Ba3Mg7Ga4 in C2/m | DFT (r2SCAN) | Ba-5d N(E_F) per eV per Ba atom: 0.81 | Ga-4s N(E_F) per eV per Ga atom: 0.030 | Ga-4p N(E_F) per eV per Ga atom: 0.87
TiMn5Co6 in Immm | DFT (r2SCAN) | Ti-3d N(E_F) per eV per Ti atom: 0.14 | Mn-3d N(E_F) per eV per Mn atom: 0.58 | Co-3d N(E_F) per eV per Co atom: 0.51